Computed values

MgZnBeS$_3$ [Pmn2$_1$]; r2SCAN+rVV10; volume of the unit cell: 410.4 Å³; number of formula units Z: 4; volume per atom: 17.10 Å³
Co$_4$Ni [I4/m]; r2SCAN; volume of the unit cell: 107.0 Å³; number of atoms in the cell: 10
Mg$_2$AlO$_2$(PO$_4$) [C2/m]; r2SCAN; volume of the unit cell: 392.0 Å³; number of atoms in the cell: 40; volume per atom: 9.800 Å³
Hf$_6$FeBi$_2$ [P$\bar{6}$2m]; r2SCAN; volume of the unit cell: 192.9 Å³; number of atoms in the cell: 9; volume per atom: 21.43 Å³
La3C [R-3m]; OFR2; volume of the unit cell (hexagonal axes, 12 atoms): 353.8 Å³
HfPt$_2$Cu [I4/mmm]; PET-OMAD-S (machine-learned potential); volume of the unit cell: 121.5 Å³; number of formula units Z: 2
NaIO$_2$F$_2$ [P2/c]; r2SCAN+rVV10; volume of the unit cell: 188.6 Å³; number of formula units Z: 2; volume per atom: 15.72 Å³
LaWN2 [C2/m]; SOGGA; volume of the unit cell (8 atoms): 111.0 Å³
KCdSb [P63/mmc]; rSCAN; volume of the unit cell (6 atoms): 209.2 Å³
Li$_2$AuSn$_2$ [I4$_1$/amd]; r2SCAN; volume of the unit cell: 414.6 Å³; number of formula units Z: 4
Mg$_3$Ga$_3$N$_5$ [P$\bar{1}$]; r2SCAN; volume of the unit cell (Z = 2): 260.5 Å³
KGe$_3$NbO$_9$ [P$\bar{6}$c2]; r2SCAN; volume of the unit cell (Z = 2): 432.9 Å³
Cu$_2$SiTe$_3$ [Cm]; SevenNet-0 (machine-learned potential); volume of the unit cell (Z = 2): 318.0 Å³
MgVSiO$_4$ [Imma]; r2SCAN; volume of the unit cell (Z = 8): 552.2 Å³; volume per atom: 9.860 Å³
CaBe$_2$P$_2$ [P$\bar{3}$m1]; r2SCAN; volume of the unit cell (Z = 1): 80.54 Å³
Sr$_2$SnSe$_3$ [Imm2]; r2SCAN+rVV10; volume of the unit cell: 355.3 Å³; number of atoms in the cell: 12
MoIr$_3$Pt$_4$ [I4/mmm]; r2SCAN; volume of the unit cell: 238.6 Å³; number of formula units Z: 2
IrNi5Zn6 [Cmmm]; PBEsol; volume of the unit cell (24 atoms): 284.1 Å³
GaVS$_4$ [Cmmm]; PBEsol; volume of the unit cell: 219.6 Å³; number of atoms in the cell: 12; volume per atom: 18.30 Å³
BaZnTi₂N₄ [Ama2]; r2SCAN; volume of the unit cell (32 atoms): 535.0 Å³
Mo$_2$CoAl$_3$ [R$\bar{3}$m]; PBEsol; volume of the unit cell (hexagonal axes): 243.9 Å³; number of atoms in the cell: 18
Ba$_2$PtFeZn$_6$ [Fm$\bar{3}$m]; PBEsol; volume of the unit cell: 873.7 Å³; number of atoms in the cell: 40
Ca3Ni8Rh [R-3m]; r2SCAN; volume of the unit cell (hexagonal axes, 36 atoms): 523.4 Å³
SnTe$_5$ [P2/m]; HSE06; volume of the unit cell (Z = 1): 194.6 Å³
LaAu$_2$AgGa$_2$ [P$\bar{3}$m1]; AM05; volume of the unit cell: 119.2 Å³; number of formula units Z: 1
CaCd$_{23}$Be$_6$Se$_{30}$ [P1]; HSEsol; volume of the unit cell (60 atoms): 1520 Å³
LiAgTa2O6 [R3]; LDA; volume of the unit cell (hexagonal axes, Z = 3): 333.1 Å³
Cr$_2$TiVN$_4$ [Cm]; r2SCAN (remark: doubtful); volume of the unit cell: 291.1 Å³; number of atoms in the cell: 32
SnSi$_2$O$_6$ [C2]; PBEsol; volume of the unit cell: 254.7 Å³; number of atoms in the cell: 18
ordered Sn$_{0.5}$Ge$_{0.5}$ [Pmma]; PW91; volume of the unit cell (4 atoms): 120.2 Å³; volume per atom: 30.04 Å³
ZnCd$_4$SeTe$_4$ [Imm2]; r2SCAN; volume of the unit cell (20 atoms): 649.7 Å³; volume per atom: 32.49 Å³
As$_3$Se$_2$ [R$\bar{3}$m]; vdW-DF-cx; volume of the unit cell (hexagonal axes, 15 atoms): 312.6 Å³